Simulation summary

InGeMoO6 (space group P42nm); r²SCAN+U; 11 component of the elastic stiffness tensor in Voigt notation 306 GPa; 12 component of the elastic stiffness tensor in Voigt notation 194 GPa; 13 component of the elastic stiffness tensor in Voigt notation 166 GPa; 33 component of the elastic stiffness tensor in Voigt notation 428 GPa; 44 component of the elastic stiffness tensor in Voigt notation 102 GPa; 66 component of the elastic stiffness tensor in Voigt notation 206 GPa
NSe2 (space group P1, triclinic); r²SCAN+rVV10; 45 component of the elastic stiffness tensor in Voigt notation 0.1 GPa; 46 component of the elastic stiffness tensor in Voigt notation -1.7 GPa; 56 component of the elastic stiffness tensor in Voigt notation 0.1 GPa
ZrNb4Mo5 (space group P4/mmm, tetragonal); DFT (r2SCAN); 11 component of the elastic stiffness tensor in Voigt notation 346 GPa; 12 component of the elastic stiffness tensor in Voigt notation 143 GPa; 13 component of the elastic stiffness tensor in Voigt notation 133 GPa; 33 component of the elastic stiffness tensor in Voigt notation 336 GPa; 44 component of the elastic stiffness tensor in Voigt notation 41.7 GPa; 66 component of the elastic stiffness tensor in Voigt notation 41.0 GPa
CaMg2TeO6 (space group R3, rhombohedral); DFT (r2SCAN); 15 component of the elastic stiffness tensor in Voigt notation 15.9 GPa
Y2NiB4O10 (space group P21/c, monoclinic); r²SCAN+U; 46 component of the elastic stiffness tensor in Voigt notation 1.2 GPa
BaAg2In6 (space group P4/mmm, tetragonal); DFT (r2SCAN); 11 component of the elastic stiffness tensor in Voigt notation 64.0 GPa; 12 component of the elastic stiffness tensor in Voigt notation 33.6 GPa; 13 component of the elastic stiffness tensor in Voigt notation 41.1 GPa; 33 component of the elastic stiffness tensor in Voigt notation 59.7 GPa; 44 component of the elastic stiffness tensor in Voigt notation 24.2 GPa; 66 component of the elastic stiffness tensor in Voigt notation 7.2 GPa
Tm(SeO3)Cl (space group Pnma); DFT (r2SCAN); 44 component of the elastic stiffness tensor in Voigt notation 23.9 GPa; 55 component of the elastic stiffness tensor in Voigt notation 42.7 GPa; 66 component of the elastic stiffness tensor in Voigt notation 7.4 GPa
Ti2VAlC (space group P4/mmm, tetragonal); DFT (r2SCAN); 11 component of the elastic stiffness tensor in Voigt notation 356 GPa; 12 component of the elastic stiffness tensor in Voigt notation 67.0 GPa; 13 component of the elastic stiffness tensor in Voigt notation 84.3 GPa; 33 component of the elastic stiffness tensor in Voigt notation 306 GPa; 44 component of the elastic stiffness tensor in Voigt notation 101 GPa; 66 component of the elastic stiffness tensor in Voigt notation 86.4 GPa
C15H16AgN3O3S (space group P-1); r²SCAN+rVV10; 24 component of the elastic stiffness tensor in Voigt notation 0.7 GPa; 25 component of the elastic stiffness tensor in Voigt notation 2.1 GPa; 26 component of the elastic stiffness tensor in Voigt notation -3.3 GPa; 34 component of the elastic stiffness tensor in Voigt notation -0.3 GPa; 35 component of the elastic stiffness tensor in Voigt notation 12.8 GPa; 36 component of the elastic stiffness tensor in Voigt notation 0.1 GPa
C6H8O6U (space group P-1, triclinic); r²SCAN+rVV10; 45 component of the elastic stiffness tensor in Voigt notation 2.7 GPa; 46 component of the elastic stiffness tensor in Voigt notation 4.9 GPa; 56 component of the elastic stiffness tensor in Voigt notation 4.4 GPa
Ca5YTe6 (space group C2/m, monoclinic); r²SCAN+rVV10; 44 component of the elastic stiffness tensor in Voigt notation 39.1 GPa; 55 component of the elastic stiffness tensor in Voigt notation 38.8 GPa; 66 component of the elastic stiffness tensor in Voigt notation 29.8 GPa; 15 component of the elastic stiffness tensor in Voigt notation -12.9 GPa; 25 component of the elastic stiffness tensor in Voigt notation 13.2 GPa; 35 component of the elastic stiffness tensor in Voigt notation 0.1 GPa
Gd4GeO8 (space group Pnma, orthorhombic); DFT (r2SCAN); 44 component of the elastic stiffness tensor in Voigt notation 50.2 GPa; 55 component of the elastic stiffness tensor in Voigt notation 55.2 GPa; 66 component of the elastic stiffness tensor in Voigt notation 57.2 GPa
PrY3S6 (space group P21/m, monoclinic); DFT (r2SCAN); 44 component of the elastic stiffness tensor in Voigt notation 37.9 GPa; 55 component of the elastic stiffness tensor in Voigt notation 35.8 GPa; 66 component of the elastic stiffness tensor in Voigt notation 25.5 GPa; 15 component of the elastic stiffness tensor in Voigt notation 0.1 GPa; 25 component of the elastic stiffness tensor in Voigt notation -1.2 GPa; 35 component of the elastic stiffness tensor in Voigt notation -9.3 GPa
C4H10Cl3N2O2U (space group P-1, triclinic); r²SCAN+rVV10; 45 component of the elastic stiffness tensor in Voigt notation 1.3 GPa; 46 component of the elastic stiffness tensor in Voigt notation 1.7 GPa; 56 component of the elastic stiffness tensor in Voigt notation 0.5 GPa
Ag3MnCr8S16 (space group R3m, rhombohedral); DFT (r2SCAN); 11 component of the elastic stiffness tensor in Voigt notation 124 GPa; 12 component of the elastic stiffness tensor in Voigt notation 71.7 GPa; 13 component of the elastic stiffness tensor in Voigt notation 67.3 GPa; 33 component of the elastic stiffness tensor in Voigt notation 128 GPa; 44 component of the elastic stiffness tensor in Voigt notation 22.1 GPa; 14 component of the elastic stiffness tensor in Voigt notation -5.4 GPa
BaYAgS3 (space group Cmcm); DFT (r2SCAN); 44 component of the elastic stiffness tensor in Voigt notation 14.4 GPa; 55 component of the elastic stiffness tensor in Voigt notation 30.0 GPa; 66 component of the elastic stiffness tensor in Voigt notation 37.9 GPa